With MACE-MPA-0 (machine-learned potential), we obtain for intermetallic MoGa (space group I4₁/amd) a unit-cell volume of 242.3 Å³, a number of formula units Z of 8 and a volume per atom of 15.15 Å³. With MS-B86bl, we obtain for Rb₂SSb₂SeTe₂ (space group P1) a unit cell volume of 360.0 Å³ and a number of formula units Z of 1.